DFT results

the indium gallium nitride InGa2N3 (P6_3mc) was studied in GFN1-xTB (tight binding), where its volume of the conventional unit cell equals 171.4 Å³, its number of atoms in the cell equals 12 and its volume per atom equals 14.28 Å³.

the hafnium tungsten nitride Hf3WN6 (Cmc2_1) was studied in DFT (r2SCAN), where its volume of the conventional unit cell equals 487.2 Å³, its number of atoms in the cell equals 40 and its volume per atom equals 12.18 Å³.

GaSH (Amm2) was studied in rev-vdW-DF2, where its volume of the conventional unit cell (Z = 2) equals 115.2 Å³ and its volume per atom equals 19.19 Å³.

Within r2SCAN+rVV10, Ba2HgTe2F2 (P-4m2) is found to have a volume of the conventional unit cell of 194.5 Å³ and a number of formula units Z of 1.

rubidium tetrafluoroberyllate (Rb2BeF4) (Pnma) was studied in DFT (r2SCAN), where its volume of the conventional unit cell (Z = 4) equals 455.6 Å³.

Within DFT (PBEsol), the lead ruthenium oxide PbRuO3 (Pm-3m) is found to have a volume of the conventional unit cell of 60.62 Å³ and a number of atoms in the cell of 5.

Within PET-OMAD-S (machine-learned potential), MoRu3 (P3m1) is found to have a volume of the conventional unit cell (Z = 4) of 221.1 Å³.

fluorite-type PtIn2 was studied in DFT (r2SCAN), where its volume of the conventional unit cell (Z = 4) equals 262.7 Å³.

Th2COF2 (R3m) was studied in hybrid DFT (HSE06), where its volume of the conventional unit cell (hexagonal axes, Z = 3) equals 288.2 Å³.

Within MACE-MPA-0 (machine-learned potential), PtCu2 intermetallic (I4/mmm) (remark: doubtful: it relaxed to a cell whose proportions differ from the given one's by over 8%) is found to have a volume of the conventional unit cell of 80.28 Å³ and a number of atoms in the cell of 6.

Within DFT (r2SCAN), BaIn (Cmcm) is found to have a volume of the conventional unit cell of 583.8 Å³ and a number of formula units Z of 8.

CaLa2Zn intermetallic (P4mm) was studied in DFT (r2SCAN), where its volume of the conventional unit cell (4 atoms) equals 129.5 Å³.

LaYAuPd intermetallic (F-43m) was studied in OFR2, where its volume of the conventional unit cell equals 374.8 Å³ and its number of atoms in the cell equals 16.

Within DFT (PBEsol), Ca3Ni7SiGe (R3m) is found to have a volume of the conventional unit cell (hexagonal axes) of 523.7 Å³ and a number of atoms in the cell of 36.

the nickel gallium germanide Ni8GaGe2 (Immm) was studied in PET-OMat-S (machine-learned potential), where its volume of the conventional unit cell (Z = 2) equals 262.1 Å³ and its volume per atom equals 11.91 Å³.

Pt2S3Te (P3m1) was studied in rVV10, where its volume of the conventional unit cell equals 124.5 Å³, its number of formula units Z equals 1 and its volume per atom equals 20.75 Å³.

Within DFT (r2SCAN), LaMgNi2Si2 (P-3m1) is found to have a volume of the conventional unit cell of 101.7 Å³ and a number of formula units Z of 1.

BaLa2Ca3 intermetallic (P4/mmm) was studied in PET-OMat-S (machine-learned potential), where its volume of the conventional unit cell equals 264.6 Å³ and its number of formula units Z equals 1.

K6NCl3 (Fm-3m) was studied in DFT (PBEsol), where its volume of the conventional unit cell equals 1408 Å³ and its number of formula units Z equals 4.

Within DFT (PBE), Mg3ZnS3Se (Amm2) is found to have a volume of the conventional unit cell of 371.6 Å³ and a number of formula units Z of 2.

CoPd3Sn2Bi2 intermetallic (Cmc2_1) was studied in DFT (PBE), where its volume of the conventional unit cell equals 642.9 Å³ and its number of atoms in the cell equals 32.

Nd2S3 (Pnma) was studied in r2SCAN+rVV10, where its volume of the conventional unit cell (Z = 4) equals 472.6 Å³.

Hf2TiS5Se (Cm) was studied in PET-OMat-S+D3(BJ) (machine-learned potential), where its volume of the conventional unit cell equals 377.0 Å³ and its number of formula units Z equals 2.

Ni6BSi2 (P-62m) was studied in MACE-MPA-0 (machine-learned potential), where its volume of the conventional unit cell equals 92.50 Å³ and its number of formula units Z equals 1.